{"compound": "TiCuTe₂", "space_group": "P2₁/m", "method": "r²SCAN", "magnetization M [Bohr magnetons per atom]": 0.25}
{"compound": "Eu₂As₂O₇", "space_group": "P1", "method": "r²SCAN", "magnetization M [Bohr magnetons per atom]": 1.18}
{"compound": "tetragonal Mn₂B", "space_group": "I4/mcm", "method": "BLYP", "remark": "in its own antiferromagnetic order", "magnetization M [Bohr magnetons per atom]": 0.00}
{"compound": "RbAuS3", "space_group": "C2/c", "method": "r2SCAN+rVV10", "magnetization M [Bohr magnetons per atom]": 0.00}
{"compound": "CdNaCs₂As₂", "space_group": "Ibam", "method": "r2SCAN+rVV10", "magnetization M [Bohr magnetons per atom]": 0.13}
{"compound": "RhMnNaSe₃", "space_group": "Cmcm", "method": "r²SCAN", "magnetization M [Bohr magnetons per atom]": 0.00}
{"compound": "BaFe2P2", "space_group": "I4/mmm", "method": "r²SCAN", "magnetization M [Bohr magnetons per atom]": 0.00}
{"compound": "Sc₃CsS₅", "space_group": "C2/m", "method": "r2SCAN+rVV10", "magnetization M [Bohr magnetons per atom]": 0.00}
{"compound": "MnMg₃O₄", "space_group": "I4/mmm", "method": "r2SCAN+U", "magnetization M [Bohr magnetons per atom]": 0.00}
{"compound": "alpha-Co", "space_group": "P6₃/mmc", "system": "+1% uniaxial strain along [1-100]", "method": "mBEEF", "magnetization M [Bohr magnetons per atom]": 1.71, "experimental value": "unstrained Co (P63/mmc): saturation moment per atom 1.715 μB (extrapolated to 0 K)"}
{"compound": "RhFeSi₂", "space_group": "P4/mmm", "method": "HSE", "magnetization M [Bohr magnetons per atom]": 0.37}
{"compound": "PuBa₂Li₂O₆", "space_group": "R3̄m", "method": "r2SCAN+U", "magnetization M [Bohr magnetons per atom]": 0.00}